Computed values

* BeAl₂C₂ (space group R3m, #160): r2SCAN meta-GGA bulk modulus 177 GPa
* La₃Ni₄ (space group Cmcm, #63): r2SCAN meta-GGA bulk modulus 77 GPa
* YMg₁₀Ag₂ (space group Fmmm, #69): r2SCAN meta-GGA bulk modulus 48 GPa
* Ca2Cu7Al3 (space group P2/m): r2SCAN meta-GGA bulk modulus 96 GPa
* KAlP₄O₁₂ (space group C2/m, #12): r2SCAN meta-GGA bulk modulus 51 GPa
* RaRhF₆ (space group R3̄m, #166): GGA-PBEsol bulk modulus 52 GPa
* Na2PdS2 (space group Cmc21): GGA-PBEsol bulk modulus 42 GPa
* Hf₄BO₃ (space group Pm3̄m, #221), lattice parameters set to Hf₄BN₃ values: r2SCAN meta-GGA bulk modulus 218 GPa
* RbTeF5 (space group Pnma): r2SCAN meta-GGA bulk modulus 16 GPa
* Y₆Pt₂Te₃S (space group C2/m, #12): r2SCAN+rVV10 bulk modulus 71 GPa
* TiGeVO₆ (space group P4₂nm, #102): r2SCAN+U bulk modulus 232 GPa
* Y₂N (space group P3̄m1, #164): r2SCAN+rVV10 bulk modulus 84 GPa
* NiSbTe (space group Pmn2₁, #31): r2SCAN meta-GGA bulk modulus 87 GPa
* Ti₆C₅ (space group C2/m, #12): r2SCAN meta-GGA bulk modulus 215 GPa
* Ca2PtAl3 (space group R-3m): r2SCAN meta-GGA bulk modulus 83 GPa
* Sc2(SO4)2(SeO4) (space group Pc): r2SCAN+rVV10 bulk modulus 39 GPa